DFT results

Crystal, Space group, System, Functional, Result
Ca₂S₄Si, Pnma, "H interstitial (Hᵢ), under the most favorable growth conditions for the defect", r2SCAN with HSE06 band edges, "formation energy (charge +1, Fermi level at VBM) -0.34 eV; formation energy (charge 0, Fermi level at VBM) 2.76 eV; formation energy (charge -1, Fermi level at VBM) 4.29 eV"
BaIr₂P₂, C2/c, -, r2SCAN, reflectance at a wavelength of 450 nm 38 %; reflectance at a wavelength of 550 nm 41 %; reflectance at a wavelength of 633 nm 48 %; reflectance at a wavelength of 650 nm 48 %
C16H18Br2N2Zn, P21/m, -, r2SCAN+rVV10, formation energy from the elements -0.13 eV atom⁻¹
CdHf(BO3)2, R-3, -, r2SCAN, average volume of cadmium atoms by Bader partitioning 14.2 Å3; average volume of hafnium atoms by Bader partitioning 9.9 Å3; average volume of boron atoms by Bader partitioning 1.5 Å3; average volume of oxygen atoms by Bader partitioning 13.6 Å3
AgCsS₃Zr, Cmcm, -, r2SCAN, formation energy from the elements -1.37 eV atom⁻¹
P₂Pd₂Y, I4/mmm, -, r2SCAN, bulk modulus 143 GPa
Al₂B₂Fe₃ (101̄), P2/m, Al termination above Fe, r2SCAN, work function φ 4.37 eV
Ag₈Al₄Sr, I4/mmm, -, r2SCAN, Im ε_inter at ħω = 0.5 eV 89; Im ε_inter at ħω = 0.75 eV 51; Im ε_inter at ħω = 1 eV 38; Im ε_inter at ħω = 1.25 eV 36; Im ε_inter at ħω = 1.5 eV 27; Im ε_inter at ħω = 2 eV 16